Calculated properties

* In2Te6Zn3 (R3, rhombohedral): r²SCAN+U modulus of rigidity (G) 19 GPa, Young's modulus 48 GPa
* Ca2MgSbN (P4/mmm): r2SCAN modulus of rigidity (G) 56.8 GPa, Young's modulus 133 GPa, Poisson coefficient 0.17, D_calc 3.86 g/cm3, bulk modulus of elasticity 67.9 GPa, AU 0.22